tetragonal NiRhTeO6 in No. 102, at 600 K by r²SCAN+U → cutoff frequency for 50% of the phonon heat transport in 100 nm grains 115 cm-1, cutoff frequency for 90% of the phonon heat transport in 100 nm grains 228 cm-1
orthorhombic Fe5B2 in No. 65 by r2SCAN → maximum magnetic moment on an individual atom 2.84 μB, saturation magnetization 2.09 T, unsigned degree of spin polarisation at EF 9 %, energy of the lowest non-ferromagnetic order relative to the ferromagnetic state 32 meV per magnetic atom
rhombohedral Cd2Zn5Se7 in No. 160 by HSE06 → calculated lowest direct band-gap energy E_dir 1.830 eV
trigonal MgMnTeO6 in No. 149, at 600 K by r²SCAN+U → median heat-carrier speed in the least thermally conductive direction 2.1 km s⁻¹, median lifetime of phonons carrying heat along the worst-conducting direction 4.9 ps
tetragonal V2MnFe in No. 123 by r2SCAN → shear modulus 96.0 GPa, Young's modulus of elasticity 223 GPa, Poisson's coefficient ν 0.16, ρ 6.66 g/cm^3, bulk modulus 111 GPa, elastic anisotropy index Aᵁ 0.00
monoclinic Cs3KLi2P2 in No. 6, +3.38% shear strain between [001] and [010] by r2SCAN → softest optical mode frequency at q = 0 (negative if unstable) 38.10 cm-1, relative permittivity εr (electronic contribution, averaged over directions) 5.470, n_avg (long-wavelength limit, mean over directions) 2.339
tetragonal Rh2WIn in No. 123 by r2SCAN → volume-normalised absorption cross-section of a small spherical particle in water over 400–700 nm 12 μm²/μm³, volume-normalised absorption cross-section of a small spherical particle in water over 700–1350 nm 3.8 μm²/μm³
rhombohedral Cd4BeTe5 in No. 160, +2% uniaxial strain along [0001] by r2SCAN (remark: without LO-TO splitting) → top zone-centre optical mode 450 cm-1